DFT results

DFT-PBEsol predicts that MnFe3PdNi5 [Pmm2] has a K$_{0}$ of 119 GPa.
r2SCAN+rVV10 predicts that In$_{8}$Sr$_{19}$N$_{7}$ [#225] has a K$_{0}$ of 42 GPa.
DFT-r2SCAN gives Pt$_{4}$LaSr [#216] a K$_{0}$ of 144 GPa.
r2SCAN+rVV10 predicts that K2PtCl6-type rubidium hexachlorozirconate has a K$_{0}$ of 18 GPa.
DFT-r2SCAN gives CaGeN [#129] a K$_{0}$ of 89 GPa.
r2SCAN+rVV10 gives Sn$_{2}$Cs$_{4}$Te$_{7}$ [#15] a K$_{0}$ of 12 GPa.
DFT-r2SCAN gives Ca$_{2}$O$_{2}$F$_{2}$ [#64] a K$_{0}$ of 99 GPa.
DFT-r2SCAN gives CuSeO4·H2O [P-1] a K$_{0}$ of 41 GPa.
r2SCAN+rVV10 predicts that Bi2As [C2/m] has a K$_{0}$ of 37 GPa.
r2SCAN+rVV10 gives PdCs$_{2}$I$_{2}$Br$_{4}$ [#139] a K$_{0}$ of 18 GPa.
DFT-PBEsol gives AlRhIrW [#139] a K$_{0}$ of 281 GPa.
DFT-PBEsol predicts that Hg$_{3}$STe$_{2}$ [#44] has a K$_{0}$ of 46 GPa.
DFT-r2SCAN gives GaCuNiSc [#216] a K$_{0}$ of 131 GPa.
DFT (LDA) predicts that La$_{4}$Si$_{4}$O$_{13}$ [#2] has a K$_{0}$ of 99 GPa.
DFT-r2SCAN gives NiGa2Al6 [Immm] a K$_{0}$ of 87 GPa.
r2SCAN+U gives MnCoO$_{3}$ [#148] a K$_{0}$ of 194 GPa.
r2SCAN+rVV10 predicts that C36H16N4O2 [P-1] has a K$_{0}$ of 15 GPa.
PET-OMat-S (machine-learned potential) predicts that ZnAgSc$_{2}$ [#63] has a K$_{0}$ of 75 GPa.
DFT-r2SCAN predicts that hedyphane (Ca$_{2}$Pb$_{3}$As$_{3}$O$_{12}$Cl) has a K$_{0}$ of 67 GPa.
DFT-r2SCAN predicts that Ga$_{5}$ZnAg$_{4}$ [#12] has a K$_{0}$ of 73 GPa.
DFT-r2SCAN gives ReNa$_{5}$O$_{6}$ [#12] a K$_{0}$ of 65 GPa.
BEEF-vdW gives GaY$_{3}$O [#221] a K$_{0}$ of 84 GPa.
DFT-r2SCAN predicts that Sc$_{6}$CS$_{2}$ [#14] has a K$_{0}$ of 82 GPa.
r2SCAN+rVV10 predicts that ZnEuCsSe$_{3}$ [#63] has a K$_{0}$ of 25 GPa.